Calculated properties

Within r2SCAN meta-GGA, beta-thallium triborate is found to have a total magnetic moment per formula unit of 0.00 μB. Within r2SCAN+rVV10, VAs [P63/mmc] is found to have a magnetic moment of 0.00 μB per formula unit. Li2NbO6Ta [R3] was studied in HSE06 hybrid DFT, where its total magnetic moment equals 0.00 μB per formula unit. F6MnSn [R-3] was studied in DFT-LDA (remark: not the ground state), where its magnetic moment equals 5.00 μB per formula unit. Within r2SCAN meta-GGA, Al10Gd6Mg3O48Si6Y6 [R-3] (remark: the magnetic order is undecided) is found to have a net moment per formula unit of 0.00 μB. rutile vanadium dioxide was studied in DFT (PBEsol), where its total magnetic moment equals 0.99 μB per formula unit. Ca5V3O12 [Pnma] was studied in r2SCAN+U (remark: the magnetic order is undecided), where its total spin moment equals 1.0 μB per formula unit. Within mTASK, ClEuF [P4/nmm] is found to have a magnetic moment of 7.00 μB/formula unit. Within r2SCAN meta-GGA, Co6MnTi [P4/mmm] (remark: doubtful; another spin order may be lower) is found to have a total spin moment of 12.02 μB per formula unit. Within DFT-LDA, Cu2MnS3SeSi [Cm] (remark: another spin order may be lower) is found to have a total magnetic moment of 5.00 μB per formula unit. Within DFT (PBEsol), TiBiFe2O6 [R3] is found to have a total spin moment of 0.17 μB/formula unit. Within DFT (PBEsol), Al2Mn [P4/mmm] (remark: other calculations of this phase find no net moment) is found to have a magnetic moment per formula unit of 1.21 μB. Within N12, Ir6MnMo [P-6m2] (remark: not the ground state) is found to have a total magnetic moment per formula unit of 2.35 μB. magnesium ferrite [Cmcm] was studied in HSE06 hybrid DFT, where its total spin moment equals 0.00 μB/formula unit. Within r2SCAN meta-GGA, AgB2LiS6Sr2 [P21/c] is found to have a magnetic moment of 0.00 μB/formula unit. zinc tin nitride [P31m] was studied in r2SCAN+rVV10, where its total magnetic moment equals 0.00 μB per formula unit.